Pb2Sn3HgSe6 (Cm), on the lattice of Pb2Sn3HgS6 by SevenNet-l3i5 (machine-learned potential) (remark: without LO-TO splitting) => highest-frequency Γ mode without LO–TO splitting 165 1/cm
MgZnCd2Te4 (Cm), -3% biaxial strain in the (010) plane by DFT (PBEsol) (remark: without LO-TO splitting) => highest-frequency Γ mode without LO–TO splitting 268 1/cm
La$_{4}$Se$_{3}$O$_{4}$ (No. 38), -0.8% biaxial strain in the (010) plane by DFT (PBEsol) (remark: without LO-TO splitting) => highest-frequency Γ mode without LO–TO splitting 477 1/cm
Li$_{4}$Au$_{4}$Ge (No. 139) by MACE-MPA-0 (machine-learned potential) (remark: without LO-TO splitting) => highest-frequency Γ mode without LO–TO splitting 352 1/cm
BaCu2Sn2 (C2/m) by WC (remark: without LO-TO splitting) => highest-frequency Γ mode without LO–TO splitting 207 1/cm
Cd$_{2}$MgSe$_{3}$ (No. 186) by DFT (PBEsol) (remark: without LO-TO splitting) => highest-frequency Γ mode without LO–TO splitting 304 1/cm
NiS$_{2}$C$_{2}$N$_{2}$ (No. 12) by r²SCAN+rVV10 (remark: without LO-TO splitting) => highest-frequency Γ mode without LO–TO splitting 2189 1/cm
Ru$_{4}$ZrMg (No. 216), +1% biaxial strain in the (001) plane by DFT (r2SCAN) (remark: without LO-TO splitting) => highest-frequency Γ mode without LO–TO splitting 308 1/cm